DFT-r2SCAN gives PdAu2Zn4 (space group Cmmm, orthorhombic) an interband part of Im ε(ω) at a photon energy of 3 eV of 7.6 and an interband part of Im ε(ω) at a photon energy of 5 eV of 4.4.
r2SCAN+rVV10 predicts that Ba10N5AtBr4 (space group R-3m) has a shortest Ba–N bond length of 2.79 Å, a shortest Ba–Br bond length of 3.43 Å and a shortest Ba–At bond length of 3.69 Å.
DFT-HSE06 predicts that PtAuNiGa (space group P4/nmm, tetragonal) (1 + 1 superlattice) has a calculated band gap Eg of 0.00 eV.
r2SCAN+rVV10 predicts that Pnma Pt2Ge3(100) on Pnma Ru4Si3(001) has a work of separation (WoS) of 3.13 J m⁻², a shortest distance across the interface of 2.36 Å and a contact potential difference of 0.20 eV.
r2SCAN+U gives Zn2NiPoO6 (space group C2/c, monoclinic) a N(EF) including spin-orbit coupling of 0.03 per eV per atom.
DFT-PBEsol gives HfZrSi (space group P63/mmc, hexagonal) a bulk resistivity at room temperature of 30.2 μΩ·cm.
DFT (LDA) gives CaBi2SO3 (space group Cm, monoclinic) a volume of 19.8 A^3/atom.
r2SCAN+rVV10 shifted to the HSE06 gap predicts that C10H20CuN2O4 (space group P1, triclinic) has a refractive index at 589 nm at 42° to the c axis of 1.55, a n(589 nm) at 40° from the b axis of 1.60 and a real part of the refractive index at 589 nm with the electric field 34° off the a axis of 1.70.
DFT-r2SCAN predicts that ZnBeS2 (space group I-42d, tetragonal) has an E_above_hull of 13 meV/atom, a cohesive energy (E_coh) of 3.88 eV atom⁻¹ and a D_calc of 3.42 g/cc.
the study of a molecule's splitting in DFT (r2SCAN, on a path from the gas that only a learned potential relaxed) predicts that the (10-10) surface of Sc3AlN2 (space group P63/mmc) (remark: on (10−10)) has a r2SCAN H2(g) dissociative chemisorption barrier of 0 eV.
DFT-r2SCAN gives O_i^0 in Ca3Ga4Al2 (space group C2/m, monoclinic) (27-atom cell, from the pure elements) an E_f of -4.46 eV.
DFT-r2SCAN predicts that berlinite (AlPO4) (space group P3121, trigonal) (at 600 K) has a CV of 2.67 MJ/(m³ K).
BEEF-vdW predicts that TaNi6Tl (space group P4/mmm, tetragonal) has a volume of 13.2 A^3/atom.
DFT-r2SCAN predicts that YCo2GeSi (space group I4mm) has a shortest Co–Si bond length of 2.24 Å, a shortest Co–Ge bond length of 2.33 Å and a shortest Y–Ge bond length of 3.02 Å.
DFT-PBEsol predicts that GaAlPBi (space group P3m1, trigonal) has a VRH shear modulus G of 25.62 GPa, a Hill Young's modulus EH of 66.89 GPa, an elastic stiffness constant C11 of 92.55 GPa, an elastic stiffness constant C12 of 44.83 GPa, an elastic stiffness constant C13 of 31.80 GPa and an elastic stiffness constant C33 of 113.7 GPa.
r2SCAN+U gives Ba3Ti2MoO9 (space group C2/m) a square root of the per-axis mean-square displacement (MSD) of Ba at 0 K of 0.034 Å, a square root of the per-axis mean-square displacement (MSD) of Ti at 0 K of 0.041 Å, a square root of the per-axis mean-square displacement (MSD) of Mo at 0 K of 0.030 Å and a square root of the per-axis mean-square displacement (MSD) of O at 0 K of 0.057 Å.
PBEsol+DMFT predicts that a neutral Zn vacancy in Sr2MnZnO2S2 (space group Cm) (32-atom cell) has a largest local d moment surviving at long times in the paramagnet of 4.688 μ_B and a max. d-shell μ_inst of 4.724 μ_B.
DFT-r2SCAN gives Sc5Co4Sn (space group P4/mmm) a volume of 17.0 A^3/atom.
DFT-r2SCAN predicts that the Sc4Pd2NiZn(11-20) surface (space group R-3m, rhombohedral) (6.9 Å film) has a work function of 3.54 eV.
DFT-HSE06 gives V_Si in 4H-SiC (remark: v_Si can rearrange into a lower defect) a net magnetic moment of the defect with charge -1 of 3 μ_B, a net magnetic moment of the defect with charge -2 of 2 μ_B and a net magnetic moment of the defect with charge -3 of 1 μ_B.
r2SCAN and r2SCAN+rVV10 gives GeAs2-type SiP2 an ε∞ of 8.62, an ionic contribution to the dielectric constant of 0.64, a RI of 2.94, a birefringence of 0.517, a reflectance R (hν < Eg) of 0.242 and an electronic contribution to the polarizability of 10.6 Å³ per formula unit.
DFT-r2SCAN gives the ScPtAl(201) surface (space group Pnma, orthorhombic) a work function of 3.79 eV.
DFT-r2SCAN gives IrGa2 (space group C2/m, monoclinic) a calculated band gap Eg of 0.00 eV.
r2SCAN+rVV10 predicts that Na4Er3YSe8 (space group R-3m) has an enthalpy of formation of -1.99 eV atom⁻¹.